Formula & Symmetry & Functional & r2SCANh band gap [eV] & Minimum direct gap minus fundamental gap from r2SCANh [eV] \\
\hline
Mn$_{6}$Po$_{4}$Si & I4/mmm & r2SCANh & 0.96 & 0.17 \\